First-principles data

Formula	Space group	Case	Functional	Result
(010) C6H12Cl2GeSe2 surface	Cmc2_1	terminated by H over GeCSe2, from the bulk band edges	hybrid DFT (HSE06)	CBM depth below vacuum 1.62 eV
CoFe7	C2/m	-	DFT (r2SCAN)	ΔEf -0.06 eV per atom
Cu2BaO2	I4_1/amd	-	DFT (r2SCAN)	maximum directional lattice thermal conductivity at room temperature from the Boltzmann transport equation with r2SCAN 3.17 W/m·K
Al3Rh5	Cmmm	-	DFT (r2SCAN)	ΔEf -0.79 eV per atom
V2TaZrSe6	P-3c1	-	r²SCAN+rVV10	largest atom-resolved magnetic moment 1.91 Bohr magnetons; μ_0M_s 0.00 T; Fermi-level spin polarization magnitude 0.00 %; magnetic energy difference ΔE = E_other − EFM (lowest-energy other order) -17 meV per magnetic atom
B19 WIr	Pmma	(110) surface, 3.5 Å film	r²SCAN+SOC	DOS near EF (about ±0.2 eV) 0.739 states/eV per atom
Fe2MnV	P4/mmm	-	DFT (r2SCAN)	net spin moment 1.29 μB per atom
AgZn2GaSe4	I-42m	(102) surface	r²SCAN+rVV10	surface IP 5.83 eV
CuBi2AgO2Se2	P-4m2	-	r²SCAN shifted to the HSE06 gap	computed E_onset − Eg 0.24 eV; direct optical absorption onset E_onset at 10 μm⁻¹ 2.23 eV; linear absorption coefficient (direct transitions, 589 nm) 4.3 per μm; limiting efficiency of a 0.5-micrometre-thick solar cell based on the direct absorption spectrum 25.1 %
Hf4C2Sb	Cmcm	-	DFT (r2SCAN)	volume per atom 16.6 Å³ per atom
Cs4As3	Cmcm	-	r²SCAN+rVV10	net spin moment 0.00 μB per atom
Cr2K2AsSe6	C2/m	-	r²SCAN+rVV10	mean K Bader volume 22.0 Å3; mean Cr Bader volume 10.6 Å3; mean As Bader volume 15.8 Å3; mean Se Bader volume 31.8 Å3
TiBaF5	C2/c	-	r²SCAN+U	K/G 3.76; longitudinal elastic wave velocity (vl) 4.45 km/s; shear wave velocity 1.97 km/s; Debye sound velocity vD 2.22 km/s; Debye temperature TD 250 K; minimum lattice thermal conductivity κ_min 0.67 W/m·K
Rh2LaSiAs	I4mm	-	DFT-PBEsol	min. optical phonon freq. at Γ (imag. as negative) 124.8 cm-1; phonon-limited basal-plane resistivity at room temperature 48.44 μΩ·cm; phonon-limited electrical resistivity ρc at room temperature 23.27 μΩ·cm; λep 0.476; electronic mean free path ℓ at room temperature 5.412 nm
spinel-type potassium mercuricyanide	-	-	revPBE	G (polycrystalline average) 3.50 GPa; isotropic modulus of elasticity E 9.60 GPa; ν_iso 0.370; elastic stiffness coefficient c11 17.7 GPa; elastic stiffness coefficient c12 9.6 GPa; elastic stiffness coefficient c13 9.6 GPa
RbKIn2O2	Cm	-	DFT (r2SCAN)	effective mass of holes in the b direction 0.64 m_e; hole eff. mass (5° from ab-plane normal) 0.92 m_e; hole band mass in a direction inclined at 5° to [100] 2.8 m_e